First-principles data

Im-3m Ta(110) on R-3c AlF3(01-12) was studied in r²SCAN+rVV10 with HSE06 band edges (remark: this method failed a lab check: a barrier's change between two metals on one substrate), where its Φ$_{Bn}$ equals 3.19 eV and its Φ$_{Bp}$ equals 7.56 eV.